First-principles data

formula	space group	functional	result
Rb₂KTeH	No. 123	PET-MAD-S 1.6 (machine-learned potential)	volume of the unit cell 165.4 Å³; number of atoms in the cell 5
intermetallic RhCu₂Ag₂	No. 12	PBEsol	volume of the unit cell 139.8 Å³; number of formula units Z 2; volume per atom 13.98 Å³
xenotime yttrium phosphate	No. 141	r²SCAN	volume of the unit cell 287.3 Å³; number of formula units Z 4
cadmium lead oxide (CdPbO₂)	No. 99	rVV10	volume of the unit cell 222.5 Å³; number of formula units Z 3; volume per atom 18.54 Å³